Calculated properties

* orthorhombic Rh3P [Cmcm, No. 63]: r²SCAN conventional cell volume (Z = 4) 223.5 Å³
* triclinic C14H14O5 [P-1, No. 2]: r²SCAN+rVV10 conventional cell volume (Z = 2) 566.9 Å³, volume per atom 8.590 Å³
* trigonal Li2CrO2F [P-3m1, No. 164]: r²SCAN+U conventional cell volume (6 atoms) 51.12 Å³, volume per atom 8.520 Å³
* orthorhombic Cs2PdTe2 [Immm, No. 71]: r²SCAN+D3(BJ)-ATM conventional cell volume (Z = 2) 382.0 Å³